DFT results

| crystal | symmetry | case | method | c-axis resistivity–mean free path product [10⁻¹⁶ Ω m²] |
|---|---|---|---|---|
| Hf3ZrAl2 | P-3m1 | on the lattice of Hf3NbAl2 | DFT-r2SCAN | 9.050 |
| Ca2LaAlN | P4/mmm, #123 | using the Ca2LaInN cell parameters | DFT-PBEsol | 15.83 |
| LaZrAg2Sb2 | P-3m1, #164 | - | DFT-r2SCAN | 15.12 |
| CaIr2SiP | I4mm, #107 | - | DFT-r2SCAN | 16.79 |
| Ta5Zn | P-62m, #189 | - | DFT-r2SCAN | 9.223 |
| Pd5Sn | R32, #155 | - | DFT-r2SCAN | 18.35 |
| SrAgZn | P4/nmm, #129 | using the SrPtZn cell parameters | DFT-PBEsol | 26.57 |
| MgIr2Al3 | P4/mmm, #123 | - | DFT-PBEsol | 11.20 |
| KSnO3 | P4mm, #99 | - | DFT-r2SCAN | 179.5 |